BiTeO₄ (space group C2) was studied in r²SCAN, where its C46 equals 4.1 GPa. Within r²SCAN, Sc₅C (space group R3̄m) is found to have a C11 of 151 GPa, a C12 of 39.8 GPa, a C13 of 24.8 GPa, a C33 of 131 GPa, a C44 of 22.8 GPa and a C14 of -12.2 GPa. Y₄Sn₂C (space group I4/mmm) was studied in r²SCAN, where its C11 equals 162 GPa, its C12 equals 23.0 GPa, its C13 equals 31.5 GPa, its C33 equals 152 GPa, its C44 equals 32.6 GPa and its C66 equals 52.4 GPa. InBr (space group Cmcm) was studied in r2SCAN+rVV10, where its C44 equals 11.0 GPa, its C55 equals 19.9 GPa and its C66 equals 8.8 GPa. CsCuS6 (space group P-1) was studied in r2SCAN+rVV10, where its C44 equals 11.1 GPa, its C55 equals 6.5 GPa, its C66 equals 7.8 GPa, its C14 equals 1.4 GPa, its C15 equals -2.7 GPa and its C16 equals -0.9 GPa. Within r²SCAN, tribarium tungstate (Ba₃WO₆) (space group P2₁/c) is found to have a C46 of 11.5 GPa. Within r²SCAN, gadolinium cuprate (Gd₂CuO₄) (space group Cmce) is found to have a C44 of 49.5 GPa, a C55 of 25.6 GPa and a C66 of 8.9 GPa. Within r²SCAN, lithium thioantimonite (Li₃SbS₃) (space group Pna2₁) is found to have a C44 of 15.6 GPa, a C55 of 19.5 GPa and a C66 of 13.7 GPa.